First-principles data

Mg4Te3Se (P-4m2)
functional: r²SCAN
lattice thermal conductivity κ$_{a}$ at room temperature from r2SCAN BTE calculations: 12.47 W m-1 K-1
b-axis lattice thermal conductivity at room temperature from the Boltzmann transport equation with r2SCAN: 12.47 W m-1 K-1
c-axis lattice thermal conductivity at room temperature from the Boltzmann transport equation with r2SCAN: 10.08 W m-1 K-1
phonon mean free path at which the normalized cumulative κ$_{L}$ reaches 0.5 (BTE with r2SCAN, T = 300 K): 101.7 nm
mean κ$_{lat}$ at room temperature with no phonon–isotope scattering (r2SCAN phonon BTE): 12.33 W m-1 K-1
4ph share of heat-carrying phonon scattering at room temperature in r2SCAN: 16.1 %

Pb$_{3}$GeO$_{5}$ (P2$_{1}$)
functional: r²SCAN
lattice thermal conductivity κ$_{a}$ at room temperature from r2SCAN BTE calculations: 0.82 W m-1 K-1
b-axis lattice thermal conductivity at room temperature from the Boltzmann transport equation with r2SCAN: 0.81 W m-1 K-1
c-axis lattice thermal conductivity at room temperature from the Boltzmann transport equation with r2SCAN: 0.99 W m-1 K-1
phonon mean free path at which the normalized cumulative κ$_{L}$ reaches 0.5 (BTE with r2SCAN, T = 300 K): 11.3 nm
mean κ$_{lat}$ at room temperature with no phonon–isotope scattering (r2SCAN phonon BTE): 0.88 W m-1 K-1
4-phonon to total scattering rate ratio for heat-carrying modes (phonon BTE, r2SCAN, 300 K): 19.2 %

Cu$_{2}$Al$_{2}$Te$_{3}$Se (C2)
functional: r²SCAN+rVV10
lattice thermal conductivity κ$_{a}$ at room temperature from r2SCAN BTE calculations: 8.67 W m-1 K-1
b-axis lattice thermal conductivity at room temperature from the Boltzmann transport equation with r2SCAN: 8.04 W m-1 K-1
c-axis lattice thermal conductivity at room temperature from the Boltzmann transport equation with r2SCAN: 8.52 W m-1 K-1
phonon mean free path at which the normalized cumulative κ$_{L}$ reaches 0.5 (BTE with r2SCAN, T = 300 K): 151.3 nm
mean κ$_{lat}$ at room temperature with no phonon–isotope scattering (r2SCAN phonon BTE): 8.59 W m-1 K-1
4-phonon to total scattering rate ratio for heat-carrying modes (phonon BTE, r2SCAN, 300 K): 14.6 %

Cd$_{2}$SnSiAs$_{4}$ (I$\bar{4}$)
functional: r²SCAN+rVV10
lattice thermal conductivity κ$_{a}$ at room temperature from r2SCAN BTE calculations: 6.13 W m-1 K-1
b-axis lattice thermal conductivity at room temperature from the Boltzmann transport equation with r2SCAN: 6.13 W m-1 K-1
c-axis lattice thermal conductivity at room temperature from the Boltzmann transport equation with r2SCAN: 5.64 W m-1 K-1
phonon mean free path at which the normalized cumulative κ$_{L}$ reaches 0.5 (BTE with r2SCAN, T = 300 K): 213.1 nm
mean κ$_{lat}$ at room temperature with no phonon–isotope scattering (r2SCAN phonon BTE): 6.04 W m-1 K-1
4-phonon to total scattering rate ratio for heat-carrying modes (phonon BTE, r2SCAN, 300 K): 15.4 %